Task: estimate the PBE result for tetragonal BaLiTeF (P4/nmm, no. 129).
Answer: unit cell volume 202.4 Å³, number of formula units Z 2 and volume per atom 25.31 Å³

Q: What does PBE give for Li3Pb (Fm-3m)?
A: The unit cell volume is 299.6 Å³ and the number of atoms in the cell is 16.

Q: What does PBEsol give for tetragonal NaInGeTe4 (I-4, no. 82)?
A: The unit cell volume (14 atoms) is 478.1 Å³.

Q: What does rev-vdW-DF2 give for SrCuGaP2 (I-4m2)?
A: The unit cell volume (Z = 2) is 191.6 Å³.

Task: estimate the PBE result for tetragonal zirconium titanium nitride ZrTi2N3 (I4/mmm, no. 139).
Answer: unit cell volume (12 atoms) 126.9 Å³ and volume per atom 10.58 Å³

Q: What does PET-MAD-S 1.6 (machine-learned potential) give for orthorhombic Ba-Sr-Na compound Ba2SrNa (Pmmm, no. 47) (remark: doubtful: it relaxed to a cell whose proportions differ from the given one's by over 8%)?
A: The unit cell volume is 219.5 Å³, the number of atoms in the cell is 4 and the volume per atom is 54.87 Å³.

Task: estimate the LDA result for ScAlN2 (P4/mmm).
Answer: unit cell volume (4 atoms) 38.76 Å³

Q: What does r2SCAN give for trigonal lithium aluminium oxide (P3m1, no. 156)?
A: The unit cell volume is 39.36 Å³ and the number of formula units Z is 1.

Q: What does r2SCAN+rVV10 give for monoclinic Ti2ClF7 (Cm, no. 8)?
A: The unit cell volume (20 atoms) is 293.6 Å³.

Q: What does RPBE+D3 give for cubic diindium monoxide (Pn-3m, no. 224)?
A: The unit cell volume is 137.7 Å³, the number of atoms in the cell is 6 and the volume per atom is 22.95 Å³.

Q: What does r2SCAN give for Sr2AuSb (Fm-3m)?
A: The unit cell volume is 489.8 Å³ and the number of atoms in the cell is 16.

Task: estimate the PBE result for CaMn2As2 (P-3m1).
Answer: unit cell volume 104.3 Å³ and number of formula units Z 1

Task: estimate the r2SCAN result for cubic radium scandium plutonium oxide Ra2ScPuO6 (Fm-3m, no. 225).
Answer: unit cell volume 626.4 Å³ and number of atoms in the cell 40

Task: estimate the PBEsol result for tetragonal rubidium phosphide RbP3 (I4/mcm, no. 140).
Answer: unit cell volume 510.9 Å³ and number of formula units Z 4

Q: What does LDA give for trigonal lead germanide Pb5Ge11 (P3m1, no. 156)?
A: The unit cell volume (Z = 1) is 421.5 Å³ and the volume per atom is 26.35 Å³.

Task: estimate the r2SCAN result for orthorhombic lead silicide PbSi7 (Cmm2, no. 35).
Answer: unit cell volume (Z = 2) 373.9 Å³

Q: What does r2SCAN give for monoclinic K2ZnSiO4 (Pc, no. 7)?
A: The unit cell volume is 233.0 Å³ and the number of atoms in the cell is 16.

Q: What does r2SCAN give for Lu4Se3S (Pm-3m)?
A: The unit cell volume is 170.8 Å³, the number of atoms in the cell is 8 and the volume per atom is 21.35 Å³.

Task: estimate the HSE06 result for trigonal calcium tin telluride Ca2SnTe3 (P-3m1, no. 164).
Answer: unit cell volume (6 atoms) 196.1 Å³

Q: What does PET-OMAD-S (machine-learned potential) give for KInSTe (Pmm2)?
A: The unit cell volume (Z = 1) is 143.6 Å³ and the volume per atom is 35.91 Å³.

Q: What does r2SCAN+rVV10 give for monoclinic silver zirconium telluride Ag2ZrTe3 (C2/m, no. 12)?
A: The unit cell volume (24 atoms) is 666.7 Å³.

Q: What does PBE+D3(BJ) give for monoclinic BiSb3S3Te3 (Cm, no. 8)?
A: The unit cell volume is 551.9 Å³, the number of formula units Z is 2 and the volume per atom is 27.60 Å³.

Task: estimate the HSE06 result for orthorhombic Hf2Zr2SiC2 (Cmcm, no. 63).
Answer: unit cell volume (Z = 4) 440.2 Å³ and volume per atom 15.72 Å³

Q: What does r2SCAN give for cubic strontium tin selenide Sr3SnSe4 (I-43m, no. 217)?
A: The unit cell volume (64 atoms) is 1933 Å³ and the volume per atom is 30.20 Å³.